Crystal & Space group & Method & Crystal density [g/cm^3] & Formation energy with respect to competing phases [meV atom⁻¹] & Cohesive energy (E_coh) [eV per atom] & Total density of states (TDOS) at EF [per eV per atom] \\
\hline
VAsO4 & No. 109 & r2SCAN+rVV10 & 5.42 & 39 & 5.19 & 0.07 \\